## TlMnICl2 (P21/m)
r2SCAN+U+rVV10 results
electric field gradient (EFG) Vzz at iodine nuclei: 19.1 ×10²¹ V/m²
I-site field-gradient asymmetry parameter: 0.69
magnitude of CQ(I): 318 MHz
I NQR frequency ν_NQR (highest line): 88.6 MHz